First-principles data

Within HSE06+D3, ordered Sn0.75Ge0.25S2 (No. 164) is found to have a theoretical energy band gap of 1.94 eV.
C7H6N4Zn (No. 15) was studied in DFT-HSE06, where its theoretical energy band gap equals 5.19 eV.
Pb2CaP2 (No. 194) was studied in DFT-HSE06, where its theoretical energy band gap equals 0.54 eV.
Within DFT-r2SCAN, SrIrGa2 (Pmmn) is found to have a theoretical energy band gap of 0.00 eV.
Within DD-RSH-CAM with spin-orbit coupling, 2H-NiBaO3 is found to have a theoretical energy band gap of 4.28 eV.
K16B8O21 (No. 1) was studied in DFT-HSE06, where its theoretical energy band gap equals 5.28 eV.
Within DFT-HSE06, FeCs4O3 (No. 2) is found to have a theoretical energy band gap of 2.49 eV.
MnGe3Cl8 (No. 1) was studied in DFT-HSE06, where its theoretical energy band gap equals 3.86 eV.